DFT results

## wurtz-kesterite Li2ZnSnSe4(010) surface, LiZnSe2 termination above LiSnSe2
r2SCAN meta-GGA results
out-of-plane displacement of outer zinc atoms (positive away from the slab centre): -0.63 angstrom
out-of-plane displacement of outer selenium atoms (positive away from the slab centre): 0.12 angstrom
out-of-plane displacement of outer lithium atoms (positive away from the slab centre): -0.22 angstrom

## Mn2TiSi (P4/mmm, tetragonal)
r2SCAN meta-GGA results
density of states at the Fermi energy: 0.62 per eV per atom

## Fr2TlCrF6 (Fm-3m, cubic)
r²SCAN+U results
formation energy relative to the convex hull: 0.0 meV atom⁻¹
mass per unit volume: 6.84 g/cc
ΔHf (incl. SOC): -2.854 eV per atom

## SrGa2Sn (Pnma, orthorhombic)
r2SCAN meta-GGA results
imaginary dielectric function ε2 (interband only) at 0.5 eV: 69
imaginary dielectric function ε2 (interband only) at 0.75 eV: 40
imaginary dielectric function ε2 (interband only) at 1 eV: 25
imaginary dielectric function ε2 (interband only) at 1.25 eV: 29
imaginary dielectric function ε2 (interband only) at 1.5 eV: 32
imaginary dielectric function ε2 (interband only) at 2 eV: 27

## ordered Cd0.5Zn0.5O (Pmn21, orthorhombic)
r2SCAN meta-GGA results
electron mass parallel to the b-axis: 0.11 m0
electron effective mass along c: 0.11 m0
electron mass parallel to the a-axis: 0.12 m0

## kesterite-type Cu2HgSnSe4
GAM results
formation enthalpy: -0.17 eV per atom

## wurtzite GaN (P63mc), Be on Ga's site next to In on Ga's site
HSE06 hybrid DFT results
transition level ε(-/0) measured from the VBM: 0.43 eV
transition level ε(-/0) measured down from the CBM: 2.77 eV

## Fe2NiPt3 (P4/mmm, tetragonal)
r2SCAN meta-GGA results
cell volume per atom: 13.7 Å^3/atom

## SrPtAgGa2 (P4/nmm, tetragonal)
r2SCAN meta-GGA results
cell volume per atom: 20.8 Å^3/atom

## Ca2AgPd3Al4 (P-4m2), on the lattice of Sr2AgPd3Al4
r2SCAN meta-GGA results
calculated VBM–CBM gap: 0.00 eV

## single-layer SnS supported on Y(0001)
r²SCAN+rVV10 results
remark: the sheet didn't stay whole
work of separation without relaxation: 4.296 J/m^2
work function Φ of the contact: 3.367 eV
shift of the vacuum level caused by the 2D overlayer: 0.781 eV

## MnGeBr4 (C2/m, monoclinic)
r²SCAN+U+rVV10 results
stiffness coefficient c46: -1.0 GPa

## Hf2ON2 (P1, triclinic)
r2SCAN meta-GGA results
stiffness coefficient c44: 108 GPa
stiffness coefficient c55: 105 GPa
stiffness coefficient c66: 105 GPa
stiffness coefficient c14: 1.5 GPa
stiffness coefficient c15: 1.6 GPa
stiffness coefficient c16: 0.4 GPa

## Ca2NbN3 (C2/c)
TASK results
calculated Eg^dir: 2.462 eV

## TiIr (Pm-3m), (100) surface, ending in half a plane of Ir over Ti
r2SCAN meta-GGA results
tensile surface stress τ averaged over in-plane directions: 3.7 N/m

## LaCuIn2 (I4/mmm, tetragonal)
r2SCAN meta-GGA results
ħω_p: 4.44 eV
vF,rms: 6.33 ×10⁵ m/s
electrical resistivity times electron MFP: 17.4 ×10⁻¹⁶ Ω m²
ωp,min: 3.49 eV
max. plasma freq.: 4.85 eV
ρ × λ (best axis): 14.9 ×10⁻¹⁶ Ω m²